In2GaAlS6 (P-6m2) by MACE-MPA-0+D3(BJ) (machine-learned potential) → unit cell volume 205.9 Å³, number of formula units Z 1, volume per atom 20.59 Å³
ScInN2 (C2/m) by WC → cell volume V (16 atoms) 193.3 Å³
WRu4Al3 (P4/mmm) by MS0 → unit cell volume (8 atoms) 108.8 Å³, volume per atom 13.60 Å³
Mg3P2 (P-3m1) by PET-OMAD-S (machine-learned potential) → unit cell volume (5 atoms) 96.12 Å³
AgSO3F (P21) by r²SCAN → volume of the conventional unit cell (24 atoms) 334.3 Å³
Y2(BO3)Cl3 (P-62m) by r2SCANh → unit cell volume 134.2 Å³, number of formula units Z 1, volume per atom 14.91 Å³
In2S2BrI (Cm) by rVV10 → unit cell volume (12 atoms) 369.8 Å³
LiAl2PS2 (Cmc2_1) by r²SCAN → cell volume V (Z = 4) 481.7 Å³
Ti2Os3As (P-3m1) by r²SCAN → volume of the conventional unit cell 86.52 Å³, number of atoms in the cell 6
matlockite-type SrFBr (P4/nmm) by r²SCAN → cell volume 131.8 Å³, number of formula units Z 2, volume per atom 21.97 Å³
WGe2 (I4/mmm) by GGA-PBE → cell volume (6 atoms) 93.31 Å³
Mn2GeIn (P4/mmm) by LDA → unit cell volume (4 atoms) 54.42 Å³
GeSi7 (Pm) by Tersoff (force field) → unit-cell volume (8 atoms) 162.7 Å³
Ba2CdZnO2S2 (P3m1) by rVV10 → unit cell volume 185.3 Å³, number of formula units Z 1
Li3Ga3(BO3)4 (I-43d) by r²SCAN → unit cell volume (88 atoms) 1130 Å³
Sc4SeS3 (P63/mmc) by r²SCAN → unit cell volume 293.0 Å³, number of formula units Z 2, volume per atom 18.31 Å³
Co8SnGe (C2/m) by BEEF-vdW → volume of the conventional unit cell (20 atoms) 272.2 Å³, volume per atom 13.61 Å³
NaAuCl2 (Amm2) by PET-OMAD-S (machine-learned potential) → unit cell volume (8 atoms) 172.3 Å³, volume per atom 21.53 Å³
NiSn2 (Pnma) by MACE-MPA-0 (machine-learned potential) → volume of the unit cell (Z = 4) 249.4 Å³, volume per atom 20.78 Å³
WCo2 (C2/m) by MS1 → unit cell volume (Z = 4) 141.3 Å³
PdTa2O6 (P-42_1m) by SevenNet-0 (machine-learned potential) → unit cell volume 221.7 Å³, number of atoms in the cell 18, volume per atom 12.32 Å³
GeOsS (P21/c) by r2SCAN+rVV10 → volume of the unit cell (12 atoms) 191.5 Å³, volume per atom 15.96 Å³
HfZrSi4N6 (P3m1) by GGA-PBE → volume of the conventional unit cell 131.2 Å³, number of atoms in the cell 12
TiAgAl3 (P3m1) by SevenNet-l3i5 (machine-learned potential) → cell volume 90.90 Å³, number of formula units Z 1, volume per atom 18.18 Å³
BAlN2 (Cm) by SevenNet-0 (machine-learned potential) → unit cell volume 131.4 Å³, number of atoms in the cell 16
LuCuGe (P63mc) by r2SCAN+SOC → unit-cell volume (6 atoms) 105.6 Å³, volume per atom 17.60 Å³
Al4GeO8 (P2_1/c) by HSE → volume of the conventional unit cell 224.1 Å³, number of atoms in the cell 26
Ge2Nb2O7 (C2/m) by optPBE-vdW → unit cell volume 296.4 Å³, number of formula units Z 2, volume per atom 13.47 Å³
InGaAl2N4 (P-42m) by LDA → unit cell volume 92.24 Å³, number of formula units Z 1, volume per atom 11.53 Å³
PbBi16Mg7O48 (Fmmm) by r2SCANh → unit cell volume 3695 Å³, number of atoms in the cell 288, volume per atom 12.83 Å³
CaAl2O4 (P2/m) by r²SCAN → volume of the conventional unit cell 75.46 Å³, number of atoms in the cell 7, volume per atom 10.78 Å³
SnSi5C6 (P3m1) by PET-OMat-S (machine-learned potential) → unit-cell volume 136.9 Å³, number of atoms in the cell 12, volume per atom 11.41 Å³